{"compound": "AgAuSn2Te4 (silver gold tin telluride)", "space_group": "No. 10", "method": "r2SCAN+rVV10", "imaginary dielectric function ε_2 (interband only) at 0.5 eV": 16, "imaginary dielectric function ε_2 (interband only) at 0.75 eV": 9.9, "imaginary dielectric function ε_2 (interband only) at 1 eV": 19, "imaginary dielectric function ε_2 (interband only) at 1.25 eV": 22, "imaginary dielectric function ε_2 (interband only) at 1.5 eV": 26, "imaginary dielectric function ε_2 (interband only) at 2 eV": 22}
{"compound": "SrSbAs", "space_group": "No. 11", "method": "r2SCAN+rVV10", "imaginary dielectric function ε_2 (interband only) at 0.5 eV": 40, "imaginary dielectric function ε_2 (interband only) at 0.75 eV": 23, "imaginary dielectric function ε_2 (interband only) at 1 eV": 21, "imaginary dielectric function ε_2 (interband only) at 1.25 eV": 19, "imaginary dielectric function ε_2 (interband only) at 1.5 eV": 25, "imaginary dielectric function ε_2 (interband only) at 2 eV": 13}
{"compound": "LaZnIn2", "space_group": "Cmcm", "method": "DFT (r2SCAN)", "imaginary dielectric function ε_2 (interband only) at 3 eV": 16, "imaginary dielectric function ε_2 (interband only) at 5 eV": 6.2}
{"compound": "Nb2W5", "space_group": "R-3m", "method": "DFT (r2SCAN)", "imaginary dielectric function ε_2 (interband only) at 3 eV": 20, "imaginary dielectric function ε_2 (interband only) at 5 eV": 24}
{"compound": "LaRh2GeBi", "space_group": "P4/nmm", "method": "DFT (r2SCAN)", "imaginary dielectric function ε_2 (interband only) at 3 eV": 9.3, "imaginary dielectric function ε_2 (interband only) at 5 eV": 7.8}
{"compound": "CeFe3B2", "space_group": "Cmmm", "method": "DFT (r2SCAN)", "imaginary dielectric function ε_2 (interband only) at 3 eV": 14, "imaginary dielectric function ε_2 (interband only) at 5 eV": 9.1}
{"compound": "intermetallic TiRh2Cu", "space_group": "No. 59", "method": "DFT (r2SCAN)", "imaginary dielectric function ε_2 (interband only) at 3 eV": 34, "imaginary dielectric function ε_2 (interband only) at 5 eV": 8.2}
{"compound": "intermetallic TaCoGa", "space_group": "No. 187", "method": "DFT (r2SCAN)", "imaginary dielectric function ε_2 (interband only) at 3 eV": 19, "imaginary dielectric function ε_2 (interband only) at 5 eV": 12}
{"compound": "intermetallic Ca3NiPt8", "space_group": "No. 166", "method": "DFT (r2SCAN)", "imaginary dielectric function ε_2 (interband only) at 0.5 eV": 77, "imaginary dielectric function ε_2 (interband only) at 0.75 eV": 53, "imaginary dielectric function ε_2 (interband only) at 1 eV": 52, "imaginary dielectric function ε_2 (interband only) at 1.25 eV": 39, "imaginary dielectric function ε_2 (interband only) at 1.5 eV": 35, "imaginary dielectric function ε_2 (interband only) at 2 eV": 20}
{"compound": "BaAg6P2", "space_group": "P4/mmm", "method": "DFT (r2SCAN)", "imaginary dielectric function ε_2 (interband only) at 0.5 eV": 12, "imaginary dielectric function ε_2 (interband only) at 0.75 eV": 14, "imaginary dielectric function ε_2 (interband only) at 1 eV": 22, "imaginary dielectric function ε_2 (interband only) at 1.25 eV": 30, "imaginary dielectric function ε_2 (interband only) at 1.5 eV": 16, "imaginary dielectric function ε_2 (interband only) at 2 eV": 9.0}
{"compound": "LaPd7Cu5", "space_group": "Imm2", "method": "DFT (r2SCAN)", "imaginary dielectric function ε_2 (interband only) at 0.5 eV": 97, "imaginary dielectric function ε_2 (interband only) at 0.75 eV": 41, "imaginary dielectric function ε_2 (interband only) at 1 eV": 27, "imaginary dielectric function ε_2 (interband only) at 1.25 eV": 25, "imaginary dielectric function ε_2 (interband only) at 1.5 eV": 26, "imaginary dielectric function ε_2 (interband only) at 2 eV": 19}
{"compound": "intermetallic Mg4ZnSn3", "space_group": "No. 123", "method": "DFT (r2SCAN)", "imaginary dielectric function ε_2 (interband only) at 3 eV": 8.0, "imaginary dielectric function ε_2 (interband only) at 5 eV": 3.1}
{"compound": "SrAu2Al2", "space_group": "I4/mmm", "method": "DFT (r2SCAN)", "imaginary dielectric function ε_2 (interband only) at 0.5 eV": 66, "imaginary dielectric function ε_2 (interband only) at 0.75 eV": 39, "imaginary dielectric function ε_2 (interband only) at 1 eV": 36, "imaginary dielectric function ε_2 (interband only) at 1.25 eV": 32, "imaginary dielectric function ε_2 (interband only) at 1.5 eV": 20, "imaginary dielectric function ε_2 (interband only) at 2 eV": 9.8}
{"compound": "intermetallic Sr8Pt2Au3", "space_group": "No. 65", "method": "DFT (r2SCAN)", "imaginary dielectric function ε_2 (interband only) at 0.5 eV": 61, "imaginary dielectric function ε_2 (interband only) at 0.75 eV": 38, "imaginary dielectric function ε_2 (interband only) at 1 eV": 25, "imaginary dielectric function ε_2 (interband only) at 1.25 eV": 25, "imaginary dielectric function ε_2 (interband only) at 1.5 eV": 20, "imaginary dielectric function ε_2 (interband only) at 2 eV": 7.7}
{"compound": "Na2Sr2Zn", "space_group": "I4/mmm", "method": "DFT (r2SCAN)", "imaginary dielectric function ε_2 (interband only) at 3 eV": 1.9, "imaginary dielectric function ε_2 (interband only) at 5 eV": 2.0}
{"compound": "intermetallic Ba2Pd3AuBi4", "space_group": "No. 115", "method": "r2SCAN+rVV10", "imaginary dielectric function ε_2 (interband only) at 0.5 eV": 65, "imaginary dielectric function ε_2 (interband only) at 0.75 eV": 45, "imaginary dielectric function ε_2 (interband only) at 1 eV": 29, "imaginary dielectric function ε_2 (interband only) at 1.25 eV": 21, "imaginary dielectric function ε_2 (interband only) at 1.5 eV": 13, "imaginary dielectric function ε_2 (interband only) at 2 eV": 10}
{"compound": "TaMnNiPt", "space_group": "Pmmm", "method": "DFT (r2SCAN)", "imaginary dielectric function ε_2 (interband only) at 3 eV": 25, "imaginary dielectric function ε_2 (interband only) at 5 eV": 9.1}
{"compound": "NiRh3Se8 (nickel rhodium selenide)", "space_group": "No. 12", "method": "r2SCAN+rVV10", "imaginary dielectric function ε_2 (interband only) at 3 eV": 14, "imaginary dielectric function ε_2 (interband only) at 5 eV": 5.6}
{"compound": "Mn4Co3Pt", "space_group": "Pmmm", "method": "DFT (r2SCAN)", "imaginary dielectric function ε_2 (interband only) at 3 eV": 22, "imaginary dielectric function ε_2 (interband only) at 5 eV": 7.1}
{"compound": "intermetallic Y3Pd12Bi", "space_group": "No. 123", "method": "DFT (r2SCAN)", "imaginary dielectric function ε_2 (interband only) at 3 eV": 20, "imaginary dielectric function ε_2 (interband only) at 5 eV": 9.0}
{"compound": "C15 LaMg2", "space_group": "No. 227", "method": "DFT (r2SCAN)", "imaginary dielectric function ε_2 (interband only) at 3 eV": 8.0, "imaginary dielectric function ε_2 (interband only) at 5 eV": 9.3}
{"compound": "Ca2CoPdN", "space_group": "P4/mmm", "method": "DFT (r2SCAN)", "imaginary dielectric function ε_2 (interband only) at 3 eV": 9.6, "imaginary dielectric function ε_2 (interband only) at 5 eV": 3.3}
{"compound": "intermetallic Nb3Ru4Zn", "space_group": "No. 123", "method": "DFT (r2SCAN)", "imaginary dielectric function ε_2 (interband only) at 0.5 eV": 46, "imaginary dielectric function ε_2 (interband only) at 0.75 eV": 41, "imaginary dielectric function ε_2 (interband only) at 1 eV": 28, "imaginary dielectric function ε_2 (interband only) at 1.25 eV": 30, "imaginary dielectric function ε_2 (interband only) at 1.5 eV": 37, "imaginary dielectric function ε_2 (interband only) at 2 eV": 34}
{"compound": "intermetallic MgNiBi", "space_group": "No. 129", "method": "DFT (r2SCAN)", "imaginary dielectric function ε_2 (interband only) at 3 eV": 18, "imaginary dielectric function ε_2 (interband only) at 5 eV": 14}